Calculated properties

RbCu2TaSe4 (space group Ama2)
functional: r2SCAN
magnetic moment: 0.00 μB/formula unit

CaMn4Ge6 (space group I-42m)
functional: r2SCAN
magnetic moment: 0.00 μB/formula unit

Ag$_2$CdGa$_2$S$_8$Zn$_3$ (space group No. 1)
functional: HSE06
magnetic moment: 0.00 μB/formula unit

ErFS (space group No. 129)
functional: WC
remark: not the ground state
magnetic moment: 2.97 μB/formula unit